First-principles data

crystal & space group & functional & remark & magnetic moment [μB/formula unit] \\
\hline
BaAgIn & P$\bar{6}$m2 & r²SCAN & - & 0.00 \\
La2CuSiN4 & P-1 & r²SCAN & - & 0.07 \\
RuCo3Cu & R3m & PBEsol & another spin order may be lower & 4.59 \\
PdCuH$_{2}$ & P$\bar{4}$m2 & r²SCAN & - & 0.00 \\
NaTbO$_{2}$ & I4$_{1}$/amd & LDA & other calculations of this phase find no net moment & 6.0 \\
Ba$_{3}$Cu$_{2}$Mn$_{4}$S$_{8}$ & C2/m & r²SCAN & - & 0.00 \\
Ge$_{2}$SbTe$_{2}$ & R3m & r2SCAN+D4 & - & 0.00 \\
Rh$_{3}$Co$_{4}$Ti & Pmm2 & PBEsol & another spin order may be lower & 4.51 \\